Computed values

Br4CuLiRb in P-1 | DFT-HSE06 | maximum magnitude of the atomic-sphere moment μ(Cu) 0.58 μ_B
Br4CoHg in P-42c | r²SCAN+U+rVV10 shifted to the HSE06 gap | lowest photon energy with direct absorption coefficient α_dir ≥ 1 μm⁻¹ 2.99 eV | theoretical E_onset − E_g 0.15 eV | lowest photon energy with direct absorption coefficient α_dir ≥ 10 μm⁻¹ 3.71 eV | optical absorption coefficient for vertical transitions at a wavelength of 589 nm 0.00 per μm | ideal solar cell efficiency for a 0.5 μm thick absorber with direct absorption only 4.7 %
Hg2PbSe4Zn in Pm | DFT-r2SCAN | atomic volume 29.8 A^3/atom
AlPd2Sc2 in C2/c | DFT-r2SCAN | energy width ΔE of the hyperbolic window 0.00 eV | average interband contribution to Im(ε) in the 800–2500 nm range 45
Ga3Rh2Ru in P4/mmm | DFT-PBEsol | bulk resistivity × MFP, basal plane 15.23 10⁻¹⁶ Ω m² | (ρλ)_c 17.08 10⁻¹⁶ Ω m² | VRH Poisson's ratio 0.310 | isotropic aggregate V_P 5.681 km/s | speed of sound (shear waves, polycrystal) 2.983 km/s | Debye temperature from elastic wave velocities 418.5 K
Se2SnTe3Y6 in C2/m | r²SCAN+rVV10 | number of electrons in occupied 5s states per Te atom 1.6 | Te 5s-band center vs. E_F (occupied states) -12.69 eV | number of electrons in occupied 5p states per Te atom 4.6 | Te 5p-band center vs. E_F (occupied states) -4.32 eV | number of electrons in occupied 4p states per Se atom 4.6 | Se 4p-band center vs. E_F (occupied states) -5.21 eV
Pb2Mg2SeSTe2 in Pm | DFT-HSE06 | softest optical mode frequency at q = 0 (negative if unstable) 37.71 cm⁻¹
BaMoO4 in I41/amd, (101) surface, top layer O, then Mo, O and 2 O | DFT-r2SCAN | surface energy σ 0.56 J/m2
AuLuSe3Sr in P21/m | r²SCAN+rVV10 | number of electrons in occupied 5d states per Lu atom 2.0 | number of electrons in occupied 4f states per Lu atom 14 | mean energy of the filled lutetium 4f states measured from the valence band edge -5.06 eV | number of electrons in occupied 5d states per Au atom 9.7 | mean energy of the filled gold 5d states measured from the valence band edge -4.20 eV | number of electrons in occupied 4p states per Se atom 4.9
La2Ta2O7F2 in C2/m, at 300 K | DFT-r2SCAN | median group velocity of heat-carrying phonons along the direction of lowest thermal conductivity 1.7 km/s | median phonon scattering time for heat-carrying modes in the direction of poorest heat conduction 12 ps
AuPd4Sn in C2/m | DFT-r2SCAN | reflectance (λ = 450 nm) 52 % | reflectance (λ = 550 nm) 58 % | reflectance (λ = 633 nm) 62 % | reflectance (λ = 650 nm) 63 %
ordered Mg0.25Zn0.75O in Cm, vacancy on the Mg sublattice | r²SCAN with HSE06 band edges (remark: further charges may be stable) | emission FWHM at 300 K for electron capture in charge state -1 0.52 eV
Cd4SeS3 in Pmn21 | DFT-r2SCAN | r2SCAN phonon thermal conductivity in the a direction at 300 K from Boltzmann transport theory 7.63 W/(m K) | lattice thermal cond. κ_latt ∥ b (T = 300 K, r2SCAN, Boltzmann eq.) 8.05 W/(m K) | c-axis lattice thermal conductivity at 300 K from the Boltzmann transport equation with r2SCAN 8.89 W/(m K) | MFP below which phonons contribute 50% of κ_lat at 300 K (r²SCAN, BTE) 251.5 nm | lattice contribution to the thermal conductivity at 300 K (directional average, single isotope per element, r2SCAN + BTE) 8.36 W/(m K) | 4-phonon to total scattering rate ratio for heat-carrying modes (phonon BTE, r2SCAN, 300 K) 30.4 %
Cs4Fe3MnO8 in P21/m, transition: Néel | HSE06 fit to orders | Weiss temperature θ from exchange constants fitted to HSE06 spin-configuration energies -1080 K
BaSn2Zn2 in I4/mmm | DFT-r2SCAN | Fermi-level DOS projected onto Ba 5d orbitals (per eV per Ba atom) 0.18 | Fermi-level DOS projected onto Zn 3d orbitals (per eV per Zn atom) 0.007 | Fermi-level DOS projected onto Sn 5s orbitals (per eV per Sn atom) 0.016 | Fermi-level DOS projected onto Sn 5p orbitals (per eV per Sn atom) 0.30
BBaO5P in P3221, interstitial H atom | r²SCAN with HSE06 band edges | charge-state transition level (+/-) referenced to the VBM 4.03 eV | charge-state transition level (+/-) under the CBM 3.50 eV